First-principles data

Calculations on ε-FeO(OH) with r2SCAN+U yield a rms displacement at 298 K (H, a) of 0.145 Å, a rms displacement at 298 K (H, b) of 0.116 Å and a rms displacement at 298 K (H, c) of 0.120 Å. Calculations on the interface of ZnCdSe (Zn content 62.5%) with MgSTe (Te content 25%), coherently strained to (001)-oriented Zn0.625Cd0.375Se with HSE06+SOC yield an electron barrier from the first layer into the second of 0.913 eV, a hole barrier from the first layer into the second of 0.337 eV, a theoretical first layer's gap of 1.85 eV and a theoretical second layer's gap of 3.10 eV. With r2SCAN+rVV10 and r2SCAN, we obtain for ordered MoSe1.5S0.5 (space group P-6m2, #187) a mean electronic permittivity of 12.70. Calculations on WPd3 (space group I4/mmm) (on the lattice of NbPd3) with r²SCAN (remark: without LO-TO splitting) yield a top optical phonon of 209 cm⁻¹. With r2SCAN+U+rVV10, we obtain for potassium sodium tungsten bromide (KNaWBr6) (space group P-31c, #163) a magnetisation of 0.079 T. With PBEsol, we obtain for Ga6PAs5 (space group C2) (remark: doubtful) a static permittivity of 15.4. With PBEsol+DMFT at 600 K with a fixed double counting, we obtain for KFe4Sb12 skutterudite (double counting: fixed, kelvin: 600) a magnetic ions' share of the states at the poorer edge of the gap by DMFT, taken as 0 if there is no gap or a wide band sets it of 0.00 %. Calculations on scandium palladium germanide (ScPdGe) (space group P-62m, #189) with r²SCAN yield a vibrational free energy (50 K) of 30 meV/atom, a vibrational free energy (100 K) of 26 meV/atom, a vibrational free energy (200 K) of 7 meV/atom, a vibrational free energy (298 K) of -24 meV/atom, a vibrational free energy (600 K) of -159 meV/atom and a vibrational free energy (1000 K) of -399 meV/atom. Calculations on C8H9N3O3 (space group P21) with r2SCAN+rVV10 yield a mean Bader basin volume (C) of 9.6 Å³, a mean Bader basin volume (H) of 5.1 Å³, a mean Bader basin volume (O) of 16.4 Å³ and a mean Bader basin volume (N) of 11.6 Å³. Calculations on Sc6IrAl5 intermetallic (space group Cmmm, #65) with r²SCAN yield a plasma frequency of 1.94 eV, a rms Fermi velocity of 2.88 ×10⁵ m/s, a resistivity times mean free path of 39.4 ×10⁻¹⁶ Ω m², a lowest plasma frequency of 1.82 eV, a highest plasma frequency of 2.02 eV and a resistivity times mean free path along best axis of 37.1 ×10⁻¹⁶ Ω m². With r²SCAN, we obtain for Cs2RbCuF6 (space group Fm-3m) a theoretical band gap of 2.33 eV. With r²SCAN, we obtain for magnesium gallium germanide (Mg2Ga4Ge) (space group I4/mmm, #139) an elastic constant (C11) of 81.9 GPa, an elastic constant (C12) of 77.1 GPa, an elastic constant (C13) of 26.1 GPa, an elastic constant (C33) of 132 GPa, an elastic constant (C44) of 35.1 GPa and an elastic constant (C66) of 27.3 GPa. With r2SCAN+U+rVV10, we obtain for CuPuBr5 (space group C2/c) a field gradient Vzz (Cu) of -1.84 ×10²¹ V/m², a field gradient's asymmetry (Cu) of 0.29, a quadrupole coupling size (Cu) of 9.81 MHz and a highest NQR line (Cu) of 4.97 MHz. Calculations on C30H32N2O2S2Si2 (space group P-1) with r2SCAN+rVV10 yield an elastic constant (C45) of 0.7 GPa, an elastic constant (C46) of 0.8 GPa and an elastic constant (C56) of -0.4 GPa. Calculations on ordered Mg0.5Cd0.5Ag (space group Fm-3m, #225) with r²SCAN yield a mean Bader charge (Mg) of 1.57 e, a mean Bader charge (Ag) of -0.79 e and a mean Bader charge (Cd) of 0.01 e. Calculations on cesium lutetium arsenide (Cs3LuAs2) (space group Ibam, #72) with r2SCAN+rVV10 yield an energy above hull of 2 meV/atom, a cohesive energy of 3.05 eV/atom and a density of 4.89 g/cm³.